First-principles data

Q: What does r2SCAN+U give for monoclinic RhMnLa2O6 [P21/c]?
A: The unit cell volume is 247.0 Å³, the number of atoms in the cell is 20 and the volume per atom is 12.35 Å³.

Q: What does EAM (force field) give for orthorhombic MoW [Cmme]?
A: The cell volume is 126.2 Å³ and the number of formula units Z is 4.

Task: estimate the GFN1-xTB (tight binding) result for trigonal SiC [P3m1].
Answer: cell volume V 70.81 Å³ and number of formula units Z 3

Task: estimate the DFT-r2SCAN result for Mg2NiBeGe2 [P-4m2].
Answer: conventional cell volume (6 atoms) 92.10 Å³

Q: What does r2SCAN+rVV10 give for monoclinic C8H10Cl2N6Zn [C2/c]?
A: The volume of the unit cell (108 atoms) is 1163 Å³.

Task: estimate the DFT-r2SCAN result for orthorhombic BiNa2SbS4 [Ccc2].
Answer: conventional cell volume (Z = 4) 762.6 Å³

Q: What does r2SCAN+D4 give for monoclinic HgCH4 [P21/m]?
A: The volume of the conventional unit cell is 155.0 Å³, the number of atoms in the cell is 12 and the volume per atom is 12.92 Å³.

Task: estimate the DFT-r2SCAN result for orthorhombic Ga2SrS4 [Cccm].
Answer: volume of the unit cell (Z = 4) 668.4 Å³

Task: estimate the r2SCAN+U result for Co3O2(BO3) [Pbam].
Answer: conventional cell volume 331.6 Å³, number of atoms in the cell 36 and volume per atom 9.210 Å³

Task: estimate the r2SCAN+rVV10 result for rhombohedral LaTlO2 [R-3m].
Answer: cell volume (hexagonal axes) 227.5 Å³ and number of atoms in the cell 12

Task: estimate the r2SCAN+rVV10 result for tetragonal Sn4CdZnSr4O2S12 [P-4].
Answer: cell volume V 602.6 Å³, number of formula units Z 1 and volume per atom 25.11 Å³

Task: estimate the DFT-HSE06 result for hexagonal AuKI2 [P63/mmc].
Answer: volume of the conventional unit cell (8 atoms) 454.0 Å³ and volume per atom 56.74 Å³

Task: estimate the r2SCAN+U result for triclinic Cu2FeTi3P6O24 [P1].
Answer: unit cell volume 444.6 Å³ and number of formula units Z 1

Task: estimate the DFT-HSE06 result for tetragonal Cu2PtHf [P4/mmm].
Answer: cell volume (4 atoms) 61.51 Å³

Q: What does DFT-PBEsol give for rhombohedral Hg5S3Se2 [R3m]?
A: The volume of the conventional unit cell (hexagonal axes) is 804.2 Å³, the number of formula units Z is 3 and the volume per atom is 26.81 Å³.

Q: What does DFT (LDA) give for orthorhombic AlV2 [Cmcm]?
A: The unit cell volume (12 atoms) is 158.4 Å³.

Q: What does PET-OMat-S+D3(BJ) (machine-learned potential) give for stannite ZnCu2GeTe4?
A: The unit-cell volume is 427.7 Å³, the number of atoms in the cell is 16 and the volume per atom is 26.73 Å³.

Task: estimate the DFT-PBEsol result for orthorhombic Na2CsSbSe2S2 [Fmm2].
Answer: cell volume 967.8 Å³ and number of formula units Z 4

Q: What does DFT (LDA) give for monoclinic Sn2Si3Ge11 [Pm]?
A: The cell volume (16 atoms) is 362.3 Å³ and the volume per atom is 22.64 Å³.

Q: What does DFT-r2SCAN give for SrZnO2 [P3m1]?
A: The volume of the conventional unit cell (4 atoms) is 59.52 Å³.

Q: What does DFT (LDA) give for orthorhombic Sn3Si2 [Imma]?
A: The unit cell volume (20 atoms) is 540.1 Å³.

Task: estimate the BEEF-vdW result for monoclinic Ga3AsSb2 [Cm].
Answer: cell volume 279.0 Å³, number of atoms in the cell 12 and volume per atom 23.25 Å³

Q: What does DFT-r2SCAN give for rhombohedral AgNa5As2 [R-3m]?
A: The volume of the unit cell (hexagonal axes) is 565.0 Å³ and the number of atoms in the cell is 24.

Q: What does PET-MAD-S 1.6 (machine-learned potential) give for rhombohedral PbCu4P10 [R3m]?
A: The volume of the unit cell (hexagonal axes) is 841.5 Å³ and the number of atoms in the cell is 45.

Task: estimate the DFT-PBEsol result for tetragonal PbSnSeTe [P4/mmm].
Answer: unit cell volume 120.5 Å³ and number of atoms in the cell 4

Q: What does DFT-r2SCAN give for orthorhombic Li2O [Pnma]?
A: The volume of the unit cell (Z = 4) is 90.79 Å³.

Task: estimate the rev-vdW-DF2 result for ZnSiF6 [P4/mmm].
Answer: conventional cell volume 117.1 Å³ and number of atoms in the cell 8

Q: What does SevenNet-l3i5 (machine-learned potential) give for trigonal LuLaO3 [P3m1]?
A: The conventional cell volume is 73.69 Å³ and the number of formula units Z is 1.

Task: estimate the DFT-r2SCAN result for rhombohedral Zr3Si3N8 [R3].
Answer: unit cell volume (hexagonal axes) 496.9 Å³ and number of atoms in the cell 42

Q: What does PBEsol+D3 give for orthorhombic Cd3HgSe2Te2 [Cmm2]?
A: The cell volume V is 469.1 Å³ and the number of formula units Z is 2.

Task: estimate the DFT-r2SCAN result for tetragonal IrRuMn6 [P4/m].
Answer: volume of the conventional unit cell 110.6 Å³ and number of formula units Z 1

Q: What does DFT-HSE06 give for orthorhombic MgBaSO [Cmcm]?
A: The unit cell volume is 326.1 Å³ and the number of formula units Z is 4.